Computed values

formula	symmetry	functional	remark	result
SrLa2FeO6	R-3	LDA	another spin order may be lower	net magnetic moment 2.0 μB/formula unit
Mn2Co	Imma	r2SCAN	the magnetic order is undecided	total magnetic moment 0.00 μB/formula unit
Tl2FeSe2	C2/m	r2SCAN	-	magnetic moment 0.00 μB per formula unit
Ta2FeCoSb2	P-4m2	r2SCAN	the magnetic order is undecided	net moment 0.56 μB/formula unit
DyGaO3	R3c	PBE	another spin order may be lower	net magnetic moment 5.0 μB per formula unit
Fe2Co6NiSi3	I4/mmm	PBE	another spin order may be lower	magnetic moment 12.29 μB/formula unit
NiO	Fm-3m	r2SCAN+rVV10	in its own antiferromagnetic order	total spin moment 0.00 μB per formula unit
SrTlP	P6_3/mmc	r2SCAN	-	magnetic moment 0.00 μB/formula unit
LiCoBeSi	F-43m	r2SCAN	-	net moment 0.00 μB/formula unit
KLi2AlF6	C2/m	r2SCAN	-	magnetic moment per formula unit 0.00 μB
Ti2CN	Fd-3m	PBE	-	net magnetisation 0.00 μB per formula unit
Gd5Pt2Sb	I4/mcm	r2SCAN	-	magnetic moment per formula unit 38.69 μB
NaLi4H5	I4/m	PBEsol	-	magnetic moment 0.00 μB per formula unit
chalcopyrite BeGeP2	-	r2SCAN+rVV10	-	magnetic moment per formula unit 0.00 μB
Ta3ReTc2	P4/mmm	r2SCAN	-	total magnetic moment per formula unit 0.00 μB
Th4CN3	Pm-3m	r2SCAN	-	total magnetic moment 0.00 μB per formula unit